First-principles data

La2LiO6Sb (P2_1/c), at 300 K | DFT (r2SCAN) | phonon frequency at 50% of cumulative κ_lat (grain size 100 nm) 57 1/cm | phonon frequency at 90% of cumulative κ_lat (grain size 100 nm) 210 1/cm
amorphous ZrO2, As on Zr's site, mean over sites | hybrid DFT (HSE06) (remark: this method missed its lab check; a learned potential made the glass) | E_vert(0→+1) referenced to the valence band maximum 1.15 eV | E_CBM − ε_vert(0→+1) 4.05 eV | E_vert(0→-1) referenced to the valence band maximum 3.67 eV | E_CBM − ε_vert(0→-1) 1.54 eV | E_vert(-1→0) referenced to the valence band maximum 0.74 eV | E_CBM − ε_vert(-1→0) 4.46 eV
Cu4Sb4Sr (I4/m) | DFT (PBEsol) | ΔH_f -0.07 eV per atom
C2CuY (Amm2) | DFT (r2SCAN) | ΔH_f -0.18 eV per atom
Ca2In2NSr2 (I4_1/amd) | DFT (r2SCAN) | bulk resistivity times mean free path along the axis where the product is largest 774 ×10⁻¹⁶ Ω m²
MoNi8V (Pmmm) | SevenNet-l3i5 (machine-learned potential) | polycrystalline shear modulus in the Voigt-Reuss-Hill approximation 64.89 GPa | isotropic Young's modulus in the Voigt–Reuss–Hill (VRH) scheme 177.2 GPa | VRH Poisson's ratio 0.366 | speed of sound (longitudinal, polycrystalline) 5.832 km/s | S-wave velocity of the polycrystalline material 2.683 km/s | θ_D from elastic constants 400.4 K
SnS2 (I41/amd) | DFT (PBEsol) | theoretical largest energy gap near the Fermi level 1.064 eV | theoretical energy of the lowest unoccupied state relative to the highest occupied state 1.064 eV; vs observed: SnS2 (CdI2 type, P-3m1): band gap 2.22 eV (single crystal, 300 K, indirect, allowed transitions, optical absorption)
GaIr2Y5 (I4/mcm) | DFT (r2SCAN) | electric field gradient (EFG) V_zz at gallium nuclei 0.25 ×10²¹ V/m² | electric field gradient asymmetry η at the gallium nucleus 0.00 | absolute value of eQV_zz/h at the gallium nucleus 1.02 MHz | frequency of the uppermost Ga NQR line 0.510 MHz
CuNZr3 (Cmcm) | DFT (r2SCAN) | crystallographic density D_x 7.04 g/cm^3 | energy relative to competing phases -26 meV/atom | cohesive energy 6.10 eV per atom | electronic DOS g(E_F) 0.66 per eV per atom
C2H18CdN2O12S2 (P-1), at 0.5 GPa | rVV10 (remark: doubtful) | hole conductivity effective mass (directional harmonic mean) 3.938 m₀
CaInBr3 (R3m) | G0W0+BSE | binding energy of the first direct exciton 0.599 eV | E_X (lowest bright state) 5.146 eV | refractive index at 589 nm including excitonic effects 1.951
stannite Cu2GeTe4Zn, zirconium replacing zinc, 1 in 4 | MACE-MPA-0 (machine-learned potential) | energy of substitution 0.08 eV
KSeTbTe (R3m) | r²SCAN+rVV10 (remark: 4f levels left out) | energy above the convex hull 14 meV/atom | crystallographic density D_x 5.30 g/cm^3 | ΔE_f with SOC -1.837 eV per atom
SbP3 (R32), on the lattice of AsP3 | DFT (LDA) | density of electronic states g(E) within roughly 0.2 eV on either side of the Fermi level 0.426 states/eV per atom | average Fermi velocity 4.627 10⁵ m/s
Te5Tl4U (I4/m) | r²SCAN+rVV10 | μ_0M_s 0.059 T | spin polarisation P(E_F) 28 %
ScCuS2O8 (C2/m) | TASK (remark: doubtful) | CBM effective mass 2.68 m₀